With DFT (PBEsol), we obtain for Fe6SnBi (#187) a conventional cell volume (Z = 1) of 112.3 Å³ and a volume per atom of 14.03 Å³.